Simulation summary

BaMg2Au2 (space group I4/mmm); MACE-MPA-0 (machine-learned potential); unit cell volume (10 atoms) 258.4 Å³; volume per atom 25.84 Å³
V5Mn4Ru (space group P4/mmm); r²SCAN; conventional cell volume 132.9 Å³; number of atoms in the cell 10